Simulation summary

monoclinic HfO2 (P21/c) was studied in PET-MAD-S 1.6 (machine-learned potential), where its unit cell volume (Z = 4) equals 138.8 Å³.
Within DFT (r2SCAN), BaAlGeH (P3m1) is found to have a unit cell volume of 86.12 Å³ and a number of formula units Z of 1.
Within DFT (r2SCAN), RbCaIrH6 (F-43m) is found to have a unit-cell volume of 462.5 Å³ and a number of formula units Z of 4.
Within hybrid DFT (HSE06), RuFeP2 (Pmc21) (remark: doubtful) is found to have a unit cell volume (Z = 2) of 96.86 Å³.
Ba8RhPt2In (P2/m) was studied in DFT (r2SCAN), where its volume of the unit cell (Z = 1) equals 558.0 Å³.
Within r2SCAN+rVV10, Na2LiI2Br (Cmc21) is found to have a unit-cell volume of 719.3 Å³ and a number of formula units Z of 4.
Within DFT (r2SCAN), LiAuPo (F-43m) is found to have a unit-cell volume of 291.6 Å³ and a number of atoms in the cell of 12.
Within DFT (r2SCAN), Cs2V5O13 (I4mm) is found to have a unit cell volume of 714.0 Å³ and a number of atoms in the cell of 40.
AuCu3Sn4 (Pmma) was studied in DFT (PBEsol), where its unit cell volume (Z = 2) equals 311.7 Å³.
Within DFT (PBE), LaScSiO5 (C2/c) is found to have a unit cell volume of 423.4 Å³, a number of formula units Z of 4 and a volume per atom of 13.23 Å³.
chalcopyrite AgAlS2 (I-42d) was studied in DFT (r2SCAN), where its volume of the conventional unit cell equals 338.7 Å³ and its number of formula units Z equals 4.
Within DFT (r2SCAN), SrHfRh (P4/nmm) is found to have a volume of the conventional unit cell (6 atoms) of 165.1 Å³.